Computed values

| Crystal | Space group | Case | measured | Method | Remark | Result |
|---|---|---|---|---|---|---|
| K₂SrCdBiSb | #26 | - | - | r2SCAN+rVV10 shifted to the HSE06 gap | - | index of refraction for a-polarized light (589 nm) 4.04; b-axis refractive index at 589 nm 3.71; index of refraction for c-polarized light (589 nm) 3.80 |
| vertical SnSe₂/MoSeTe heterostructure of monolayers | - | - | - | r2SCAN+rVV10 with HSE06 band edges | unreliable, as it has next to no gap | band offset CBM(top layer) − CBM(bottom layer) -1.239 eV |
| Pd₈Sb₂S | #12 | - | - | r²SCAN | - | lightness (L*) 75; color coordinate a* 1; CIE b* 3; CIELAB chroma 4 |
| CdAlBiTe | #160 | p-type carriers | - | HSE06 + spin-orbit coupling | - | maximum S²σ/τ at 300 K for abs(S) ≥ 100 μV/K 2.1 ×10¹⁰ W/(m K² s); maximum S²σ/τ at 600 K for abs(S) ≥ 100 μV/K 8.6 ×10¹⁰ W/(m K² s) |
| Na₂HoTmSe₄ | #10 | - | - | r2SCAN+rVV10 | - | electron effective mass along b 0.44 m₀; electron effective mass at 3° from the a axis 0.45 m₀; electron effective mass at 3° from the normal to the ab plane 0.69 m₀ |
| CaHfO3 | R3c | - | CaHfO3 (Pnma): formation enthalpy = -425.1 kcal/mol, or -3.687 eV/atom (298 K) | HSE | - | heat of formation -3.5 eV/atom |
| Al in place of Ga at the interface of InAs on GaSb(001) | - | 0.66×10¹⁴ per cm² | - | r²SCAN | - | segregation energy from bulk GaSb -0.02 eV; change in the band discontinuities ΔEv and ΔEc (InAs minus GaSb) 0.00 eV |
| TiNiAl₂ | #123 | - | - | LDA | - | (ρλ)_ab 11.24 10⁻¹⁶ Ω m²; c-axis resistivity–mean free path product 13.68 10⁻¹⁶ Ω m² |
| ordered Ta₀.₂Nb₀.₈(100) slab | #87 | terminated by Nb over Nb and Ta | - | r²SCAN | - | direction-averaged surface stress (tensile positive) 2.2 N/m |
| Y₆TaNbO₁₄ | #5 | - | - | GGA-PBEsol | - | low-frequency dielectric constant 25 |
| CoPt₁₂Rh₃ | #123 | - | - | r²SCAN | - | net spin moment 0.2 Bohr magnetons per atom |
| CdZn4SeTe4 | Cm | - | - | r²SCAN | - | electron effective mass 0.13 m₀ |
| MgAl₄V₃B₄O₁₆ | #11 | double counting: following, bands: r2scan, kelvin: 600 | - | r2SCAN+DMFT at 600 K | - | magnetic-ion contribution to the states at the poorer edge of the DMFT gap (0 if there is no gap or a wide band sets it) 91 % |
| CuFe2(AsO4)2(OH)2 | P-1 | at 300 K | - | r2SCAN+U | - | lattice thermal conductivity including grain-boundary scattering (100 nm grains) 3.3 W/(m K); ρc_v 2.57 MJ/(m³ K) |
| Rb₃Os₂Br₉ | #194 | - | - | r2SCAN+rVV10 | - | electron effective mass 3.30 m₀ |
| trigonal CaZn₂P₂(0001) deposited on cubic KI(100) | - | - | - | r2SCAN+rVV10 with HSE06 band edges | - | band offset VBM(film) − VBM(substrate) 1.95 eV; band offset CBM(film) − CBM(substrate) -1.27 eV |
| tetragonal MoO₂(101)/trigonal BaMg₂P₂(0001) | - | - | - | r2SCAN+rVV10 | this method failed a lab check: work of separation | interface separation energy 1.66 J m⁻² |
| ZrP2S6 | P42/m | Br on S's site, site 8k at 0.21 0.31 0.18 | - | HSE | - | charge-state transition level (+1/-1) referenced to the VBM 1.77 eV; charge-state transition level (+1/-1) under the CBM 0.73 eV |
| CaCu₄In₂Sn | #166 | - | - | HSEsol+SOC | - | mean atomic volume 19 Å³/atom |
| BaSrHgP₂ | #36 | - | - | r²SCAN | - | lowest zone-centre optic mode frequency (negative when imaginary) 47.25 cm^-1 |
| beta-Li₂SnO₃ | - | Mössbauer hyperfine parameters of 119Sn | - | r²SCAN | - | average isomer shift relative to CaSnO₃ or SnO₂ 0.21 mm/s |
| SrH4P2O6 | P-1 | - | - | r2SCAN+rVV10 and r2SCAN | - | hole Fröhlich parameter αh 10.4; effective longitudinal optical phonon frequency 54 meV |
| Ac₅Pd₂O₁₂ | #12 | - | - | r²SCAN | - | mean atomic volume 17 Å³/atom |
| vertical SnSe₂/PtTeS heterostructure of monolayers | - | - | - | r2SCAN+rVV10 with HSE06 band edges | - | band offset CBM(top layer) − CBM(bottom layer) 0.106 eV |
| B2 AgZn | - | - | - | r²SCAN | - | bulk modulus 109 GPa |
| CsRbSr₂Bi₂ | #99 | - | - | r2SCAN shifted to the HSE06 gap + spin-orbit coupling | - | refractive index n (λ → ∞) 2.63; high-frequency dielectric constant 6.92; n(589 nm) 3.28; long-wavelength Δn 0.018; Δn at 589 nm 0.133; threshold energy for direct absorption of 1 per micrometer 1.33 eV |
| Ba₂BiGaO₆ | #225 | start: HSE06 | - | GW (G₀W₀@HSE06) | - | calculated band gap 0.9 eV |
| La₆RhPd₅ | #71 | - | - | r²SCAN | - | electronic density of states at the Fermi level N(EF) 0.71 per eV per atom |
| melilite-type Sm₂Be₂GeO₇ | - | - | - | r²SCAN | - | bulk modulus 163 GPa |
| Ca₃Ga₄Ge₂ | #12 | - | - | r²SCAN | - | calculated band gap 0.0 eV |
| Zr₂IrPt | #26 | Mössbauer hyperfine parameters of 193Ir | - | r²SCAN | - | Ir isomer shift relative to Ir metal 1.89 mm/s |
| Cs₂MgPbSe₃S | #8 | - | - | SevenNet-l3i5 (machine-learned potential) | - | highest Γ-point phonon frequency of the simulation cell 290.8 cm^-1; energy relative to the composition-weighted average of Cs₂MgPbSe₄ and Cs₂MgPbS₄ in their I-42m forms 1.143 meV/atom |